First-principles data

ScTi3Mn8 (space group Cm, no. 8)
functional: r2SCAN
cohesion energy: 3.76 eV per atom

Cs2KU2Si4O14 (space group P2/m)
functional: r2SCAN+U shifted to the HSE06 gap
refractive index for 589 nm light polarised parallel to the b-axis: 1.68
589 nm refractive index for polarization 35° off the c-axis: 1.71
n(589 nm) at 53° from the a axis: 1.78

C14 MgCo2
functional: r2SCAN
shear modulus: 54.6 GPa
Young's modulus E: 143 GPa
Poisson's ratio σ: 0.31
density: 5.97 g cm⁻³
modulus of hydrostatic compression: 123 GPa
universal elastic anisotropy (A_U): 0.20

Ba4P2ClBr (space group P2/m)
functional: r2SCAN+D4
softest optical mode frequency at q = 0 (negative if unstable): 52.59 cm^-1
orientationally averaged electronic relative permittivity ε_r,∞: 5.051
mean long-wavelength refractive index: 2.247

alpha-Al2O3 (space group R-3c, no. 167), defect pair of a substitutional Zn impurity at the Al site and a vacant Al site
functional: HSE06
remark: Zn_Al–v_Al(+1) can rearrange into a lower defect; Zn_Al–v_Al can rearrange into a lower defect
total magnetic moment in charge state +1: 5 μ_B

Zr2Ni2GaSb (space group I-42d)
functional: r2SCAN + SOC
remark: The undoped crystal's own electrons and holes change the coefficient by 10 μV/K or more up to 10¹⁸ per cm³ at 600 K and up to 10²⁰ at 900 K, and the second set's often at heavier doping and lower temperature too. Those values, of which some even have their sign reversed, hang on the gap, and on giving electrons and holes the same relaxation time. HSE06 gives these bands a gap of 0.71 eV
intrinsic electrical conductivity in the a direction divided by the relaxation time at 600 K: 0.022 ×10¹⁸ per Ω m s
intrinsic electrical conductivity in the a direction divided by the relaxation time at 900 K: 0.39 ×10¹⁸ per Ω m s
intrinsic electrical conductivity in the c direction divided by the relaxation time at 600 K: 0.019 ×10¹⁸ per Ω m s
intrinsic electrical conductivity in the c direction divided by the relaxation time at 900 K: 0.33 ×10¹⁸ per Ω m s

ordered K1.5Li0.5BeH4 (space group P-3m1, no. 164)
functional: r2SCAN
volume: 12.6 Å³/atom

DyAl3Cl12 (space group P3112, no. 151), substitutional Si impurity at the Al site, 6c lattice site at (0.03, 0.44, 0.27) in reduced coordinates
functional: r2SCAN+rVV10 with HSE06 band edges
remark: further charges may be stable; 4f levels left out
transition level (+/-) above E_v: 3.88 eV
transition level (+/-) below E_c: 1.82 eV

ReP3 (space group Pnma, no. 62)
functional: HSE06
computed bandgap: 0.55 eV

Tl2Mg(SeO3)2 (space group R-3m, no. 166)
functional: r2SCAN
density of states effective mass for electrons: 7.8 mₑ
N_c at 300 K: 5.4e+20 cm^-3
energy separation to the next conduction band: 0.05 eV
hole effective mass m_p*: 1.4 mₑ
hole density-of-states effective mass: 1.7 mₑ
valence band effective density of states N_v at 300 K: 5.7e+19 cm^-3

InTa2F11 (space group Ibam, no. 72)
functional: r2SCAN
enthalpy of formation: -3.23 eV per atom

ordered Sn0.5Ge1.5C (space group Cm, no. 8)
functional: HSE06
volume: 16.3 Å³/atom

SrFe2PN (space group Cmcm)
functional: r2SCAN
stiffness coefficient c44: 78.6 GPa
stiffness coefficient c55: 99.1 GPa
stiffness coefficient c66: 82.0 GPa

C12H9I2N3Pb (space group Cc)
functional: r2SCAN+rVV10
pressure coefficient of the band gap dE_g/dP: -139 meV/GPa
computed volume deformation potential of the band gap a_V: 1.67 eV
computed volume deformation potential of the minimum direct band gap: 1.01 eV
modulus of hydrostatic compression: 12.0 GPa

ordered Zr0.25Ti0.75Si0.75Ge0.25 (space group Pm, no. 6)
functional: r2SCAN
length of lattice vector a: 5.120 Å
cell length b: 3.654 Å
lattice parameter c: 7.232 Å
density: 5.138 g cm⁻³
mean nearest-neighbour distance: 2.524 Å
β (conventional cell): 110.7 °

Tl2Ag3(PO4)3 (space group C2/c)
functional: r2SCAN
stiffness coefficient c46: -1.0 GPa

Pd3S(001) on monoclinic Al2O3(100)
functional: r2SCAN+rVV10
shortest interfacial contact distance: 2.26 Å

ordered Cs0.5K0.5CdP(11-20) surface (space group P-3m1, no. 164), t_film = 4.4 Å
functional: LDA
computed bandgap: 1.01 eV

NiZrP2 (space group P4/nmm, no. 129), substitutional B impurity at the P site (8-fold site), on 1 of 16 sublattice sites
functional: r2SCAN
length of lattice vector a: 3.566 Å
lattice parameter c: 8.971 Å
mean dopant-site bond length (CN = 8): 2.532 Å
volume change per atom: -1.328 %

Ba2CuZnO4 (space group P4/mmm, no. 123)
functional: r2SCAN
net spin moment: 0.00 μ_B/atom

Sr2C2I (space group P-1, no. 2)
functional: HSE06
computed bandgap: 0.00 eV

Pd2NbGa (space group P4/mmm, no. 123)
functional: r2SCAN
enthalpy of formation: -0.46 eV per atom

La2IrGe3 (space group P6/mmm, no. 191), substitutional Ba impurity at the La site (next to 12 Ge), on 1 of 8 sublattice sites
functional: r2SCAN
energy of substitution: 1.11 eV

Fe6NiRh5 (space group Immm)
functional: r2SCAN
average QTAIM atomic volume of Fe: 10.4 Å3
average QTAIM atomic volume of Ni: 12.4 Å3
average QTAIM atomic volume of Rh: 16.5 Å3

Ti4Au4C3 (space group R-3m, no. 166)
functional: r2SCAN
volume: 13.7 Å³/atom

a-Si-Ca-P-Ti-O (cation ratio Si:Ca:P:Ti = 72:16:6:6)
functional: r2SCAN+rVV10
remark: a learned potential made the glass; this method failed its lab check; its conductivities tend to be low
harmonic (Allen-Feldman) thermal conductivity at 600 K: 0.989 W/(m K)

CaCo3(CO3)4 (space group P1)
functional: r2SCAN+U
bulk-to-shear modulus ratio: 3.12
longitudinal sound velocity: 6.81 km/s
transverse speed of sound: 3.23 km/s
mean acoustic wave velocity: 3.63 km/s
Θ_D: 497 K
minimum lattice thermal conductivity: 1.6 W/(m K)

quaternary Heusler VFeCoAl (space group F-43m, no. 216)
functional: r2SCAN
electron occupation of the 3p subshell per aluminum atom: 2.7
Al 3p-band center vs. E_F (occupied states): -3.74 eV

Ir(111) on Si3N4(10−10) (β-silicon nitride structure)
functional: r2SCAN+rVV10 with HSE06 band edges
E_c − E_F at the interface: 3.83 eV

Zr3Ti2Au3 (space group P63/mcm, no. 193)
functional: r2SCAN
average QTAIM atomic volume of Zr: 17.0 Å3
average QTAIM atomic volume of Ti: 11.4 Å3
average QTAIM atomic volume of Au: 26.7 Å3

Rb2CdP2S6 (space group P21/c, no. 14)
functional: r2SCAN+rVV10
energy above the ground-state hull: 0.0 meV/atom
cohesion energy: 3.48 eV per atom
density: 3.12 g cm⁻³

BiAlO3 (space group Pcca, no. 54)
functional: r2SCAN
strongest infrared line wavenumber: 699 cm^-1
maximum IR mode intensity: 767 km/mol
sum of IR intensities: 4535 km/mol
highest longitudinal-optic (LO) polar mode frequency: 842 cm^-1